{"formula": "LaZnGa₂Al₄", "sg": "P4/mmm", "xc": "optB86b-vdW", "conventional cell volume [Å³]": 154.7, "number of atoms in the cell": 8}
{"formula": "VCo4Ga3", "sg": "I4/mmm", "xc": "r2SCAN", "unit cell volume [Å³]": 186.5, "number of atoms in the cell": 16, "volume per atom [Å³]": 11.66}